DFT results

When potassium fluoroselenite (P21/m) is calculated with r2SCAN meta-GGA (remark: without LO-TO splitting), the highest-frequency Γ mode without LO–TO splitting is 908 cm⁻¹. When TiCoCuIn (F-43m) is calculated with r2SCAN meta-GGA, the electronic density of states at the Fermi level N(EF) is 0.44 per eV per atom. We ran r2SCAN meta-GGA on TlCuF3 (I4/mcm) and found that its effective mass of holes in the a–b plane is 6.7 m0 and its hole effective mass along c is 7.0 m0. When barium nickel copper antimonide (Ba2NiCuSb2) (P-6m2) is calculated with r2SCAN+rVV10, the magnetization is 0.009 T and the spin polarization P at the Fermi energy is -43 %.